Simulation summary

Q: What does r2SCAN shifted to the HSE06 gap give for RbTl₂PuF₆ (space group P2₁/c)?
A: The onset of direct absorption at 1 per μm is 3.66 eV, the calculated onset above band gap is 0.83 eV, the onset of direct absorption at 10 per μm is 6.86 eV, the direct absorption at 589 nm is 0.00 per μm and the efficiency of an ideal solar cell 0.5 μm thick by direct absorption is 2.5 %.

Q: What does r2SCAN with spin–orbit coupling give for hole transport in calcium metavanadate (space group C2/m)?
A: The Seebeck coefficient at 600 K (doping 1e+18 per cm³) is 818 μV/K, the Seebeck coefficient at 600 K (doping 1e+19 per cm³) is 619 μV/K, the Seebeck coefficient at 600 K (doping 1e+20 per cm³) is 421 μV/K and the Seebeck coefficient at 600 K (doping 1e+21 per cm³) is 223 μV/K.

Q: What does PET-OMat-S (machine-learned potential) give for Ta₂WV₂C₅ (space group P3m1)?
A: The volume is 10 Å³/atom.

Q: What does r2SCAN+U shifted to the HSE06 gap give for AcCoSeO₆ (space group P312)?
A: The refractive index at long wavelengths is 2.01, the electronic permittivity is 4.06, the refractive index at 589 nm is 2.06, the birefringence at long wavelengths is 0.062, the birefringence at 589 nm is 0.075 and the Abbe number is 30.

Task: estimate the r2SCAN+rVV10 result for Y₂Te₅ (space group Cmcm).
Answer: reflectance (450 nm) 35 %, reflectance (550 nm) 28 %, reflectance (633 nm) 53 % and reflectance (650 nm) 56 %

Task: estimate the r2SCAN+U result for Cr₂Ti₃Sb(PO₄)₆ (space group P1).
Answer: volume 13 Å³/atom

Q: What does r2SCAN with HSE06 band edges give for Mg on La's site in La2MgTiO6 (space group P21/c) (remark: further charges may be stable)?
A: The transition level above valence band (+1/-1) is 0.90 eV and the transition level below conduction band (+1/-1) is 4.04 eV.

Q: What does r2SCAN meta-GGA give for CaHo₂S₄ (space group Pnma)?
A: The volume is 23 Å³/atom.